Computed values

Task: estimate the PBEsol result for Al2CuSe3Br in Cm (fixed CuAl2Se3I cell).
Answer: softest optical mode frequency at q = 0 (negative if unstable) 45.89 cm^-1